DFT results

AuTlSe2 in I-4m2 / PET-OMAD-S (machine-learned potential) / volume of the unit cell (8 atoms): 194.7 Å³
Nb / r2SCAN / volume of the unit cell: 36.02 Å³ / number of atoms in the cell: 2
Cd3Zn2S2Te3 in R3m / Stillinger-Weber (force field) / volume of the unit cell (hexagonal axes): 826.3 Å³ / number of formula units Z: 3
CrRhNi6 in Fmmm / MACE-MPA-0 (machine-learned potential) / volume of the unit cell (32 atoms): 370.1 Å³